Calculated properties

Q: What does a fit to the RPA's screening (on r²SCAN's bands) give for NaMgBrCl₂ (Pnma, No. 62)?
A: The range-separation parameter is 1.25 Å⁻¹.